Simulation summary

* Ti5GaAl4 (P4/mmm, no. 123): r2SCAN meta-GGA energy above the convex hull 6 meV per atom, cohesive energy per atom 4.52 eV atom⁻¹, density of states at the Fermi level 0.75 per eV per atom, bare Sommerfeld coefficient 17.7 mJ/(mol K²), density 4.34 g/cm3
* La3N2 (R-3m, no. 166): r2SCAN+rVV10 energy above the convex hull 9 meV per atom, cohesive energy per atom 5.74 eV atom⁻¹, density of states at the Fermi level 0.61 per eV per atom, bare Sommerfeld coefficient 7.20 mJ/(mol K²), density 6.49 g/cm3